Computed values

formula & symmetry & functional & result \\
\hline
HfZn$_{3}$AlGa$_{2}$ & C2/m & OFR2 & cell volume (Z = 2) 243.5 Å³; volume per atom 17.39 Å³ \\
CdZn$_{4}$S$_{2}$Te$_{3}$ & Cm & GGA-PBEsol & cell volume 504.2 Å³; number of formula units Z 2 \\
NaAl$_{3}$ & Cmcm & r²SCAN & cell volume 325.0 Å³; number of formula units Z 4 \\
PtAu$_{2}$Zn & Cmm2 & BEEF-vdW & cell volume (Z = 2) 134.8 Å³; volume per atom 16.85 Å³ \\
InCrTaO$_{6}$ & P4$_{2}$nm & r2SCAN+U & cell volume (Z = 2) 203.2 Å³; volume per atom 11.29 Å³ \\
Sc$_{4}$RhPt$_{3}$ & Im-3m & r²SCAN & cell volume 279.0 Å³; number of atoms in the cell 16 \\
BeHg2SSe2 & P3m1 & r²SCAN & cell volume (6 atoms) 119.4 Å³ \\
Ho$_{6}$RhAu$_{2}$ & P-62m & r²SCAN & cell volume (9 atoms) 225.5 Å³ \\
CaB2C2 & I4/mcm & r²SCAN & cell volume (20 atoms) 211.2 Å³; volume per atom 10.56 Å³ \\
YTaNi$_{2}$Sn$_{2}$ & R3m & r²SCAN & cell volume (hexagonal axes, Z = 3) 349.7 Å³ \\
K$_{2}$Ca$_{2}$AsSb & P4mm & PET-OMAD-S (machine-learned potential) & cell volume 210.9 Å³; number of formula units Z 1; volume per atom 35.14 Å³ \\
rhodium monogermanide & Pnma & revTPSS & cell volume 117.7 Å³; number of formula units Z 4 \\